DFT results

Task: estimate the r²SCAN result for Ga$_2$Ni$_2$Ca (P4/nmm).
Answer: plasma energy 4.78 eV, r.m.s. Fermi speed 4.94 ×10⁵ m/s, ρλ 11.3 ×10⁻¹⁶ Ω m², lowest Drude plasma frequency 3.75 eV, largest principal plasma frequency 5.22 eV and ρλ product along the best axis 9.30 ×10⁻¹⁶ Ω m²

Task: estimate the r²SCAN result for AlPt$_2$SrGe (P4/nmm).
Answer: plasma energy 5.04 eV, r.m.s. Fermi speed 6.08 ×10⁵ m/s, ρλ 12.1 ×10⁻¹⁶ Ω m², lowest Drude plasma frequency 3.91 eV, largest principal plasma frequency 5.52 eV and ρλ product along the best axis 9.73 ×10⁻¹⁶ Ω m²

Q: What does r²SCAN give for ordered Sr$_{0.5}$Ca$_{0.5}$Ag (P4/mmm)?
A: The plasma energy is 5.71 eV, the r.m.s. Fermi speed is 6.71 ×10⁵ m/s, the ρλ is 11.1 ×10⁻¹⁶ Ω m², the lowest Drude plasma frequency is 5.29 eV, the largest principal plasma frequency is 5.91 eV and the ρλ product along the best axis is 10.7 ×10⁻¹⁶ Ω m².

Task: estimate the r²SCAN result for Rh$_2$Sc$_7$Se$_2$ (Imm2).
Answer: plasma energy 1.50 eV, r.m.s. Fermi speed 1.62 ×10⁵ m/s, ρλ 40.1 ×10⁻¹⁶ Ω m², lowest Drude plasma frequency 1.05 eV, largest principal plasma frequency 2.11 eV and ρλ product along the best axis 21.9 ×10⁻¹⁶ Ω m²

Task: estimate the r²SCAN result for ordered BaMg$_2$Ge$_{1.5}$Si$_{0.5}$ (P-4m2).
Answer: plasma energy 4.23 eV, r.m.s. Fermi speed 8.76 ×10⁵ m/s, ρλ 27.3 ×10⁻¹⁶ Ω m², lowest Drude plasma frequency 0.57 eV, largest principal plasma frequency 5.16 eV and ρλ product along the best axis 18.5 ×10⁻¹⁶ Ω m²

Q: What does r²SCAN give for Ga$_4$Zn$_3$IrSr$_2$ (P-4m2)?
A: The plasma energy is 4.84 eV, the r.m.s. Fermi speed is 6.21 ×10⁵ m/s, the ρλ is 14.7 ×10⁻¹⁶ Ω m², the lowest Drude plasma frequency is 2.95 eV, the largest principal plasma frequency is 5.55 eV and the ρλ product along the best axis is 11.1 ×10⁻¹⁶ Ω m².

Q: What does r²SCAN give for AlMgSrBa (F-43m)?
A: The plasma energy is 3.67 eV, the r.m.s. Fermi speed is 4.33 ×10⁵ m/s and the ρλ is 17.6 ×10⁻¹⁶ Ω m².

Task: estimate the r²SCAN result for Ni2CuZn (P4/mmm).
Answer: plasma energy 4.68 eV, r.m.s. Fermi speed 6.22 ×10⁵ m/s, ρλ 14.1 ×10⁻¹⁶ Ω m², lowest Drude plasma frequency 4.64 eV, largest principal plasma frequency 4.75 eV and ρλ product along the best axis 13.6 ×10⁻¹⁶ Ω m²

Q: What does r²SCAN give for ScCu4Zn (F-43m)?
A: The plasma energy is 4.72 eV, the r.m.s. Fermi speed is 4.93 ×10⁵ m/s and the ρλ is 11.3 ×10⁻¹⁶ Ω m².

Task: estimate the r²SCAN result for ScCd3 (P63/mmc).
Answer: plasma energy 4.50 eV, r.m.s. Fermi speed 5.46 ×10⁵ m/s, ρλ 14.4 ×10⁻¹⁶ Ω m², lowest Drude plasma frequency 4.47 eV, largest principal plasma frequency 4.56 eV and ρλ product along the best axis 13.0 ×10⁻¹⁶ Ω m²

Q: What does r²SCAN give for Pu2Ir3Al (R-3m)?
A: The plasma energy is 2.57 eV, the r.m.s. Fermi speed is 2.18 ×10⁵ m/s, the ρλ is 19.3 ×10⁻¹⁶ Ω m², the lowest Drude plasma frequency is 2.43 eV, the largest principal plasma frequency is 2.83 eV and the ρλ product along the best axis is 16.0 ×10⁻¹⁶ Ω m².

Q: What does r²SCAN give for Ir$_2$NiV$_3$ (Cmmm)?
A: The plasma energy is 4.98 eV, the r.m.s. Fermi speed is 3.80 ×10⁵ m/s, the ρλ is 8.40 ×10⁻¹⁶ Ω m², the lowest Drude plasma frequency is 3.82 eV, the largest principal plasma frequency is 5.81 eV and the ρλ product along the best axis is 6.67 ×10⁻¹⁶ Ω m².

Q: What does r²SCAN give for Ir$_2$Ho$_3$Ge$_3$ (Cmcm)?
A: The plasma energy is 3.06 eV, the r.m.s. Fermi speed is 4.50 ×10⁵ m/s, the ρλ is 25.4 ×10⁻¹⁶ Ω m², the lowest Drude plasma frequency is 2.42 eV, the largest principal plasma frequency is 4.01 eV and the ρλ product along the best axis is 17.0 ×10⁻¹⁶ Ω m².

Q: What does r²SCAN give for Au$_2$Y$_6$Se (P2$_1$/c)?
A: The plasma energy is 1.43 eV, the r.m.s. Fermi speed is 1.68 ×10⁵ m/s, the ρλ is 44.5 ×10⁻¹⁶ Ω m², the lowest Drude plasma frequency is 1.22 eV, the largest principal plasma frequency is 1.63 eV and the ρλ product along the best axis is 35.9 ×10⁻¹⁶ Ω m².

Task: estimate the r²SCAN result for FeB-type ThSi.
Answer: plasma energy 2.80 eV, r.m.s. Fermi speed 3.69 ×10⁵ m/s, ρλ 24.5 ×10⁻¹⁶ Ω m², lowest Drude plasma frequency 2.48 eV, largest principal plasma frequency 3.12 eV and ρλ product along the best axis 19.5 ×10⁻¹⁶ Ω m²

Q: What does r²SCAN give for LaCa$_3$B$_{24}$ (Cmmm)?
A: The plasma energy is 3.09 eV, the r.m.s. Fermi speed is 8.34 ×10⁵ m/s, the ρλ is 43.5 ×10⁻¹⁶ Ω m², the lowest Drude plasma frequency is 2.33 eV, the largest principal plasma frequency is 3.43 eV and the ρλ product along the best axis is 35.2 ×10⁻¹⁶ Ω m².